First-principles data

| formula | symmetry | method | result |
|---|---|---|---|
| KSePS | Cc | PBE0 | conventional cell volume 484.0 Å³; number of atoms in the cell 16 |
| AuKTe | Pmma | r²SCAN | unit cell volume 219.0 Å³; number of formula units Z 2 |
| Al3AsBi2 | P3m1 | PET-OMat-S (machine-learned potential) | unit cell volume 180.1 Å³; number of atoms in the cell 6 |
| CsAu3Ga2Sb2 | P-4m2 | r2SCAN+rVV10 | volume of the conventional unit cell 212.1 Å³; number of formula units Z 1; volume per atom 26.51 Å³ |
| Au2K3CsSb2 | Pm | r²SCAN | cell volume V (8 atoms) 290.3 Å³ |
| In5GaN5As | Cm | GFN1-xTB (tight binding) | unit cell volume 424.0 Å³; number of atoms in the cell 24 |
| In2Ge3SiS2 | P3m1 | r2SCAN+rVV10 | unit-cell volume 193.2 Å³; number of formula units Z 1 |
| Bi2Ba3O5Se | P4/mmm | r²SCAN | unit-cell volume 235.9 Å³; number of formula units Z 1 |